Simulation summary

Calculations on defect chalcopyrite zinc gallium selenide with r2SCAN yield a cell volume (Z = 2) of 338.9 Å³ and a volume per atom of 24.21 Å³.
With PBE+D3(BJ), we obtain for Cu1 F2 I2 Sc1 (P4mm) a volume of the unit cell of 127.8 Å³ and a number of atoms in the cell of 6.
With HSEsol, we obtain for Bi2 Se2 Te1 (I4/mmm) a volume of the conventional unit cell of 290.4 Å³ and a number of formula units Z of 2.
Calculations on Ge2SeTe (Pmm2) with PBEsol yield a volume of the conventional unit cell (4 atoms) of 96.94 Å³.
With r2SCAN+rVV10, we obtain for OsOF3 (I4/m) a unit-cell volume of 494.8 Å³ and a number of atoms in the cell of 40.
With r2SCAN, we obtain for Ca2RuIrO6 (C2/m) a unit cell volume (20 atoms) of 226.6 Å³ and a volume per atom of 11.33 Å³.
With PET-OMAD-S+D3(BJ) (machine-learned potential), we obtain for Ca1 Cl1 P1 Sr1 (P3m1) a volume of the conventional unit cell of 115.9 Å³ and a number of formula units Z of 1.
Calculations on CoB (cobalt monoboride) (Pnma) with PBEsol yield a volume of the unit cell of 60.14 Å³ and a number of atoms in the cell of 8.